Simulation summary

Crystal  Symmetry  Case  Functional  Remark  Result  experiment
HfGe4SiN8  R3m  -  PET-OMat-S (machine-learned potential)  -  lowest optical phonon frequency at Γ (imaginary shown as negative) 88.09 cm-1; average lattice thermal conductivity at 300 K 5.424 W m-1 K-1; phonon thermal conductivity perpendicular to the c-axis at 300 K 4.292 W m-1 K-1; c-axis lattice thermal conductivity at 300 K 7.688 W m-1 K-1; average κL at 300 K (isotopically pure) 5.519 W m-1 K-1  -
Pt8Mo  I4/mmm  -  PBEsol  -  lowest optical phonon frequency at Γ (imaginary shown as negative) 86.39 cm-1  -
As  C2/m  -  rVV10  doubtful: it relaxed to a cell whose proportions differ from the given one's by over 8%  density of states N(E) averaged over approximately EF ± 0.4 eV 0.141 states/eV per atom; Voigt–Reuss–Hill shear modulus 23.63 GPa; E_Hill 59.42 GPa; Poisson's ratio (Voigt–Reuss–Hill average) 0.257  As (R-3m): Young's modulus = 75.8 GPa
NbIrGe  Pnma  interstitial O  LDA  -  Eb of one added O atom 1.20 eV; lattice volume expansion due to a single oxygen interstitial 7.8 Å^3; net cell magnetic moment change ΔM for one added O atom 0.00 μ_B  -
hexagonal gallium nitride (11-20)/indium nitride (10-10) interface  -  -  r2SCAN+rVV10  -  work of separation 1.83 J/m²; shortest interatomic distance across the interface 1.55 angstrom; dipole-induced potential shift at the interface 0.10 eV  -
AuCs5AsP  R3m  -  mBJ  -  effective mass of electrons 0.49 m0  -
LiPbP  R-3m  -  r2SCAN+rVV10  -  energy above the hull (EAH) 0.0 meV per atom; cohesion energy 3.17 eV atom⁻¹; density 5.98 g/cm^3; formation energy with SOC -0.371 eV atom⁻¹  -
Hf4GaC2As  P-6m2  -  r2SCAN  -  DOS at EF 0.38 per eV per atom  -
Dy2GeBr2  P-3m1  -  r2SCAN+rVV10  -  in-plane electron effective mass m*ab 0.21 m0; effective electron mass in the c direction 1.1 m0  -
Zn10AgCa  Pmmm  -  r2SCAN  -  N_3d(EF) of Ca in states/(eV·Ca atom) 0.77; N_4d(EF) of Ag in states/(eV·Ag atom) 0.042; N_3d(EF) of Zn in states/(eV·Zn atom) 0.008  -
ordered SrSe0.5Te0.5  R-3m  -  HSE06  -  computed band gap 2.56 eV  -
POF3  P-3m1  -  r2SCAN+rVV10  -  in-plane electron effective mass m*ab 0.64 m0; effective electron mass in the c direction 0.65 m0  -